BaSi6ON8 (space group #44) by r²SCAN shifted to the HSE06 gap => direct absorption onset at α = 1 μm⁻¹ 5.91 eV, calculated absorption onset energy minus bandgap 0.29 eV, direct absorption onset at α = 10 μm⁻¹ 6.12 eV, α at 589 nm (direct transitions only) 0.00 per μm, ideal solar cell efficiency for a 0.5 μm thick absorber with direct absorption only 0.0 %